First-principles data

crystal & symmetry & case & theory & remark & result & expt. \\
\hline
tetragonal BaO$_{2}$ & - & shear strain of +4.5% between the [110] and [001] directions & DFT-PBEsol & - & energy relative to the unstrained cell 2.982 meV/atom; shear stress 1.300 GPa & - \\
Ni$_{3}$Ti$_{2}$S$_{2}$ & R$\bar{3}$m & at the lattice parameters of Ni$_{3}$Sn$_{2}$S$_{2}$ & DFT-PBEsol & - & mean distance to the nearest neighbour 2.342 Å; mean distance from the Ti site to its first shell of neighbours 2.709 Å & - \\
Tb2RhSi3 & P6/mmm & - & DFT-r2SCAN & - & energy of formation -1.0 eV/atom & - \\
CdMoTeO$_{6}$ & P$\bar{4}$2$_{1}$m & - & r2SCAN+D4 & without LO-TO splitting & top optical phonon 972 cm-1 & - \\
GeAs & P3m1 & - & r2SCAN+D4 & - & density 5.18 g/cm³; energy above competing phases 174 meV/atom; states at Fermi level 0.31 per eV per atom & GeAs (tetragonal high-pressure phase (distorted NaCl), quenched, I4mm): density 6.1 g/cm³ (X-ray density) \\
CdHgSeTe & R3m & - & DFT-r2SCAN & doubtful: the gap is so narrow that the bands may be crossed or inverted & calculated smallest direct gap 0.025 eV & - \\
Fe$_{2}$Se$_{3}$S & P2$_{1}$ & - & DFT-r2SCAN & - & density 6.89 g/cm³; cohesive energy 3.62 eV/atom & - \\
GeSb$_{2}$Se$_{2}$Te$_{2}$ & R3m & atomically thin sheet, layer count 1 & rVV10 & doubtful & surface electron affinity 5.6 eV & - \\
zinc-blende SiGe & F-43m & (110) surface, 13.9 Å film, hydrogen-capped & DFT-r2SCAN & - & surface ionization energy 4.6 eV & - \\
NaBBr4 & Cmcm & - & rev-vdW-DF2 & - & calculated band gap 3.8 eV & - \\
CeOs$_{4}$B$_{4}$ & P4$_{2}$/n & - & DFT-r2SCAN & - & density 13.76 g/cm³; energy above competing phases -53 meV/atom; cohesive energy 7.27 eV/atom & - \\
SrTcRhSi$_{2}$ & P4/nmm & NSP calculation & DFT-r2SCAN & - & volume 18 Å³/atom & - \\
B1 Mo1 O4 & I4_1/amd & - & r2SCAN+U & - & bulk modulus 258 GPa & - \\
LiCrP2Se6 & C2 & - & r2SCAN+rVV10 & - & density 4.34 g/cm³; energy above competing phases -52 meV/atom; cohesive energy 3.44 eV/atom & - \\
Sr$_{2}$Sb$_{2}$O$_{3}$Se$_{2}$ & C2 & - & DFT-r2SCAN & - & density 5.20 g/cm³; energy above competing phases 61 meV/atom; cohesive energy 4.30 eV/atom & - \\
LaPd$_{2}$Si$_{2}$ & I4/mmm & - & DFT-r2SCAN & - & resistivity at 300 K of a square wire 8 nm wide in r2SCAN 17.9 μΩ cm & - \\